r²SCAN+U gives Ba3CrZr2O9 (C2/m) a volume of the unit cell of 414.9 Å³ and a number of atoms in the cell of 30.
DFT (LDA) gives PbCdTe2 (Pmc21) a volume of the unit cell (8 atoms) of 295.6 Å³.
r²SCANh gives monoclinic Ag23InBAs7S32 (No. 8) a volume of the unit cell of 2839 Å³, a number of formula units Z of 2 and a volume per atom of 22.18 Å³.
DFT-PBEsol gives wurtzite HgTe a volume of the unit cell (4 atoms) of 138.2 Å³.
hybrid DFT (HSE06) predicts that orthorhombic MgY2Al (No. 71) has a volume of the unit cell (Z = 2) of 199.1 Å³.
DFT-PBEsol gives rhombohedral TlYS2 (No. 160) a volume of the unit cell (hexagonal axes) of 302.4 Å³, a number of atoms in the cell of 12 and a volume per atom of 25.20 Å³.
SG4 gives cubic BaPtSn (No. 198) a volume of the unit cell of 354.2 Å³, a number of formula units Z of 4 and a volume per atom of 29.52 Å³.
DFT-PBEsol gives CaScGa (P4/nmm) a volume of the unit cell (6 atoms) of 151.9 Å³.
HISS gives Mn2V3GaS8 (R-3m) (remark: not the ground state) a volume of the unit cell (hexagonal axes, Z = 3) of 807.5 Å³ and a volume per atom of 19.23 Å³.
DFT-PBE gives CuZn5O6 (Cm) a volume of the unit cell (24 atoms) of 294.2 Å³.
DFT (LDA) predicts that tetragonal GeGa2S4 (No. 119) has a volume of the unit cell of 249.8 Å³ and a number of formula units Z of 2.
RPBE gives rock-salt NbC a volume of the unit cell of 90.95 Å³ and a number of atoms in the cell of 8.
BLYP predicts that cubanite (CuFe2S3) (No. 62) has a volume of the unit cell of 465.1 Å³, a number of atoms in the cell of 24 and a volume per atom of 19.38 Å³.
hybrid DFT (HSE06) gives Pb4CdS5 (I4) a volume of the unit cell of 510.8 Å³ and a number of atoms in the cell of 20.
r²SCAN+rVV10 gives K2CeS3 (C2/m) a volume of the unit cell of 663.8 Å³ and a number of formula units Z of 4.
DFT (r2SCAN) predicts that cubic V3Pt (No. 221) has a volume of the unit cell of 55.36 Å³ and a number of atoms in the cell of 4.
DFT (LDA) gives zinc-blende AlN a volume of the unit cell (Z = 4) of 82.34 Å³ and a volume per atom of 10.29 Å³.
r²SCAN+rVV10 gives orthorhombic KMn4AsTe3 (No. 38) a volume of the unit cell (18 atoms) of 544.0 Å³.
DFT-PBEsol predicts that tetragonal Be2Mg2STe3 (No. 115) has a volume of the unit cell of 198.0 Å³ and a number of formula units Z of 1.
r²SCAN+U predicts that SrLaTiO4 (Aem2) has a volume of the unit cell (Z = 4) of 392.8 Å³ and a volume per atom of 14.03 Å³.
MACE-MPA-0 (machine-learned potential) gives hexagonal K2AuCuTe2 (No. 187) a volume of the unit cell of 189.5 Å³, a number of formula units Z of 1 and a volume per atom of 31.59 Å³.
DFT-PBEsol predicts that tetragonal Sc4Hf4Bi3As (No. 107) has a volume of the unit cell of 535.7 Å³ and a number of atoms in the cell of 24.
DFT (r2SCAN) gives tetragonal La2Ni4AgSb3 (No. 115) a volume of the unit cell (10 atoms) of 197.2 Å³.
r²SCANh predicts that monoclinic In4Se5S (No. 12) has a volume of the unit cell of 510.2 Å³, a number of formula units Z of 2 and a volume per atom of 25.51 Å³.
hybrid DFT (HSE06) gives Ta2Hf5 (I4/mmm) a volume of the unit cell (Z = 2) of 303.1 Å³.
DFT (r2SCAN) predicts that cubic ScVPt6 (No. 225) has a volume of the unit cell of 488.0 Å³ and a number of formula units Z of 4.
hybrid DFT (HSE06) predicts that SrBi2O6 (P-31m) has a volume of the unit cell of 143.4 Å³ and a number of atoms in the cell of 9.
MACE-MPA-0 (machine-learned potential) gives tetragonal Ba3Lu2Se6 (No. 139) a volume of the unit cell of 739.0 Å³ and a number of atoms in the cell of 22.
SevenNet-l3i5+D3(BJ) (machine-learned potential) gives tetragonal Th3ZrN4I4 (No. 107) a volume of the unit cell of 597.2 Å³ and a number of formula units Z of 2.
DFT (LDA) gives tetragonal HfZrC2 (No. 123) a volume of the unit cell of 48.85 Å³ and a number of formula units Z of 1.
DFT (r2SCAN) predicts that CuGaOS (P21/c) has a volume of the unit cell of 268.0 Å³ and a number of atoms in the cell of 16.
r²SCAN+rVV10 predicts that orthorhombic Cu(N2)(AsF6) (No. 19) has a volume of the unit cell (40 atoms) of 545.2 Å³ and a volume per atom of 13.63 Å³.